Simulation summary

Co2GeO3 (P-1, no. 2) was studied in HSE06 hybrid DFT, where its electronic dielectric constant equals 5.04, its refractive index equals 2.24, its optical birefringence equals 0.274, its electronic zero-frequency reflectivity R(0) equals 0.147 and its αe equals 10.3 Å³ per formula unit.
Ba2MnV2O8(OH) (P21/m) was studied in r2SCAN+U and HSE06 (remark: has imaginary modes), where its electronic dielectric constant equals 3.72, its refractive index equals 1.93, its optical birefringence equals 0.089, its electronic zero-frequency reflectivity R(0) equals 0.100, its αe equals 23.3 Å³ per formula unit and its maximum polar LO phonon wavenumber equals 3067 1/cm.
GaScZnO4 (R3m, no. 160) was studied in r2SCAN meta-GGA, where its electronic dielectric constant equals 4.04, its phonon contribution to the static permittivity equals 10.4, its refractive index equals 2.01, its optical birefringence equals 0.030, its electronic zero-frequency reflectivity R(0) equals 0.113 and its αe equals 9.48 Å³ per formula unit.
HgSrSiS4 (Pnn2, no. 34) was studied in r2SCAN meta-GGA, where its electronic dielectric constant equals 5.28.
Within HSE06 hybrid DFT, W3AlO8 (P-1, no. 2) is found to have an electronic dielectric constant of 7.83, a refractive index of 2.80, an optical birefringence of 0.327, an electronic zero-frequency reflectivity R(0) of 0.224 and an αe of 21.3 Å³ per formula unit.
Within HSE06 hybrid DFT, cubic double perovskite AlSr2SbO6 is found to have an electronic dielectric constant of 3.55, a refractive index of 1.88, an optical birefringence of 0.000, an electronic zero-frequency reflectivity R(0) of 0.094 and an αe of 12.9 Å³ per formula unit.
Within HSE06 hybrid DFT, Cu2O (dicopper oxide) (Cmcm, no. 63) is found to have an electronic dielectric constant of 5.90, a refractive index of 2.43, an optical birefringence of 0.080, an electronic zero-frequency reflectivity R(0) of 0.174 and an αe of 5.80 Å³ per formula unit. In experiments on Cu2O (Pn-3m), the electronic permittivity is 6.46 and the refractive index is 2.94 (at 632.8 nm).
LTT NiLa2O4 was studied in PBEsol+U, where its electronic dielectric constant equals 5.33, its phonon contribution to the static permittivity equals 19.9, its refractive index equals 2.31, its optical birefringence equals 0.072, its electronic zero-frequency reflectivity R(0) equals 0.156 and its αe equals 13.3 Å³ per formula unit.